formula	space group	case	theory	remark	result
KTP-type KSnO(PO<sub>4</sub>)	-	K-site Pr (Pr<sub>K</sub>), 4a position with (x, y, z) = (0.13, 0.78, 0.26)	HSE06	further charges may be stable; 4f levels left out	charge-state transition level (+2/0) referenced to the VBM 3.71 eV; charge-state transition level (+2/0) under the CBM 1.47 eV
RbNbO<sub>3</sub>	#99	Nb-site Ti (Ti<sub>Nb</sub>)	HSE06	further charges may be stable	charge-state transition level (+1/0) referenced to the VBM 0.01 eV; charge-state transition level (+1/0) under the CBM 3.05 eV; charge-state transition level (0/-1) referenced to the VBM 0.47 eV; charge-state transition level (0/-1) under the CBM 2.59 eV
Ba<sub>3</sub>(BO<sub>3</sub>)As	#194	Ba-site K (K<sub>Ba</sub>), crystallographic site 4f, x/a = 1/3, y/b = 2/3, z/c = 0.6	HSE06	further charges may be stable	charge-state transition level (0/-1) referenced to the VBM 0.05 eV; charge-state transition level (0/-1) under the CBM 2.25 eV
4H-SiC	#186	interstitial Ar (Ar<sub>i</sub>)	DD-RSH-CAM	-	charge-state transition level (+2/+1) referenced to the VBM 1.58 eV; charge-state transition level (+2/+1) under the CBM 1.78 eV; charge-state transition level (+1/0) referenced to the VBM 1.80 eV; charge-state transition level (+1/0) under the CBM 1.56 eV
orthorhombic PbZrO<sub>3</sub>	-	Zr-site Fe (Fe<sub>Zr</sub>)	HSE06	-	charge-state transition level (-1/-2) referenced to the VBM 2.48 eV; charge-state transition level (-1/-2) under the CBM 1.41 eV
WMoS<sub>4</sub>	#187	Mo-site Re (Re<sub>Mo</sub>)	DD-RSH-CAM	-	charge-state transition level (+1/0) referenced to the VBM 0.86 eV; charge-state transition level (+1/0) under the CBM 0.56 eV
Mo<sub>2</sub>O<sub>4</sub>(P<sub>2</sub>O<sub>7</sub>)	#62	Mo-site Ta (Ta<sub>Mo</sub>), Wyckoff site 4c, atomic coordinates 0.25, 0.25, 0.48	DD-RSH-CAM	-	charge-state transition level (0/-1) referenced to the VBM 3.62 eV; charge-state transition level (0/-1) under the CBM 2.61 eV
Li<sub>7</sub>NbO<sub>6</sub>	#146	vacant Li site (Va<sub>Li</sub>), Wyckoff position 9b at (0.02, 0.73, 0.56)	HSE06	further charges may be stable; The perfect crystal gains by a distortion that a defect or a carrier set off in another calculation, so it is probably unstable at 0 K, and these numbers are for the undistorted form	charge-state transition level (0/-1) referenced to the VBM 0.82 eV; charge-state transition level (0/-1) under the CBM 4.54 eV
Sr<sub>2</sub>ZnSbP	#11	Sr-site La (La<sub>Sr</sub>), 2e site (0.23, 0.25, 0.97)	r2SCAN+rVV10 with HSE06 band edges	-	charge-state transition level (+1/0) referenced to the VBM 0.80 eV; charge-state transition level (+1/0) under the CBM 0.19 eV
GaAlO<sub>3</sub>	#33	Al-site Mg (Mg<sub>Al</sub>), 4a position with (x, y, z) = (0.19, 0.16, 0.41)	HSE06	further charges may be stable	charge-state transition level (0/-1) referenced to the VBM 1.15 eV; charge-state transition level (0/-1) under the CBM 4.13 eV
hafnon (HfSiO<sub>4</sub>)	-	Al–Si complex (Al<sub>Si</sub>–Si<sub>Hf</sub>)	r²SCAN	Al_Si–Si_Hf(+1) can rearrange into a lower defect; Al_Si–Si_Hf can rearrange into a lower defect; the host may rearrange around Al_Si–Si_Hf(+1)	charge-state transition level (+1/0) referenced to the VBM 0.22 eV
HfO2	Pca21	Rh on Hf's site	r2SCAN with HSE06 band edges	further charges may be stable	charge-state transition level (-1/-2) referenced to the VBM 3.65 eV; charge-state transition level (-1/-2) under the CBM 2.43 eV; charge-state transition level (-2/-3) referenced to the VBM 4.20 eV; charge-state transition level (-2/-3) under the CBM 1.88 eV